Calculated properties

At the r2SCAN level, GaCdGd in P63/mmc, no. 194 shows a volume of the conventional unit cell (Z = 2) of 136.1 Å³.
At the PBE+U level, EuFe2Al10 in Cmcm shows a volume of the unit cell of 831.0 Å³ and a number of formula units Z of 4.
At the PBEsol level, Au2SrBaO8 in P1, no. 1 shows a unit cell volume of 180.9 Å³ and a number of formula units Z of 1.
According to HSE06, RuCu3Al6 in P3m1 has a unit cell volume of 150.1 Å³ and a number of formula units Z of 1.
According to r2SCAN, KSbSe2 in C2/c, no. 15 has a unit cell volume of 536.6 Å³ and a number of formula units Z of 4.
At the PBEsol level, HfGeSi2O8 in Cmm2, no. 35 shows a volume of the unit cell of 224.9 Å³, a number of formula units Z of 2 and a volume per atom of 9.372 Å³.
At the r2SCAN level, Zn9Pt2Sr3 in Immm, no. 71 shows a unit cell volume of 549.1 Å³ and a number of formula units Z of 2.
According to LDA, AlGa3P2Sb2 in R3m, no. 160 has a conventional cell volume (hexagonal axes) of 570.5 Å³, a number of atoms in the cell of 24 and a volume per atom of 23.77 Å³.
At the PBEsol level, GeSeS in I212121, no. 24 shows a unit-cell volume of 301.7 Å³ and a number of formula units Z of 4.
According to mBEEF, MnRuAuAl in F-43m has a unit-cell volume (16 atoms) of 228.7 Å³.
At the HSE06+D3(BJ) level, W2Se3Te in Cm shows a cell volume (12 atoms) of 241.2 Å³ and a volume per atom of 20.10 Å³.
According to PBEsol, CuCa in Pm-3m, no. 221 has a unit cell volume of 42.58 Å³, a number of formula units Z of 1 and a volume per atom of 21.29 Å³.
At the PBEsol level, Sr2F2ClBr in P4mm, no. 99 shows a cell volume V (6 atoms) of 121.7 Å³.
At the LDA level, AuPAs in P3m1 shows a volume of the conventional unit cell (Z = 1) of 51.68 Å³.
According to r²SCAN+rVV10, TaSnKS5 in P1, no. 1 has a unit cell volume of 413.9 Å³ and a number of formula units Z of 2.
According to HSE06, lithium hexafluorostannate (Li2SnF6) in P321, no. 150 has a volume of the unit cell of 315.2 Å³ and a number of atoms in the cell of 27.